## TaNiSi [F-43m], +2% biaxial strain in the (001) plane
PBEsol results
phonon-limited resistivity at 300 K: 61 μΩ cm

## ordered GaSb0.5P0.5 [Pmc21]
r²SCAN results
volume: 24 Å³/atom

## CrW4Nb3 [P4/mmm]
r²SCAN results
states at the Fermi level per eV per atom of its element (Nb 4d): 0.35
states at the Fermi level per eV per atom of its element (W 5d): 0.39
states at the Fermi level per eV per atom of its element (Cr 3d): 0.40

## calciotantite (Ta4CaO11)
HSE06 results
remark: of the electrons alone, at long wavelengths
refractive index: 2.09
birefringence: 0.0543

## Rh3Ni2 [C2/m]
r²SCAN results
formation energy: 0.0 eV/atom

## ordered Nb0.125Ta0.875 [P4/mmm]
r²SCAN results
volume: 18 Å³/atom

## Mn2Pb2Li8O11 [P1]
r2SCAN+U results
volume: 10 Å³/atom

## WGaLaO6 [P21/c]
r²SCAN results
net magnetic moment: 0.0 μB/atom

## AlCe3S6 [Cmc21]
HSE06 results
theoretical band gap: 2.8 eV

## CuCaAs2O7 [P21/c]
r2SCAN and HSE06 results
strongest infrared line: 825 cm-1
strongest infrared line's intensity: 1320 km/mol
total infrared intensity: 6325 km/mol
highest polar longitudinal frequency: 942 cm-1

## VSe2, I on the Se site in a sheet, x_I = 4.17%
HSE06 results
remark: doubtful
ionization energy: 5.9 eV

## AlZnON [Pca21]
DD-r2SCANH with spin-orbit coupling results
excess of the least direct gap over the band gap by DD-r2SCANH: 0.00 eV

## GaZn2CaSi [I-4m2]
r²SCAN results
formation energy: -0.3 eV/atom

## WCoPb2O6 [C2/m]
HSE06 results
sizes of the largest moments within atomic spheres (Co): 2.65 μB

## In2Ca2SrGe(001) [Cmcm], terminated by In over Ca
r²SCAN results
work function: 3.6 eV

## Ga4Zn3Mg4 [P2/m]
r²SCAN results
elastic constant (C11): 117 GPa
elastic constant (C12): 43.4 GPa
elastic constant (C13): 46.2 GPa
elastic constant (C22): 53.7 GPa
elastic constant (C23): 50.8 GPa
elastic constant (C33): 111 GPa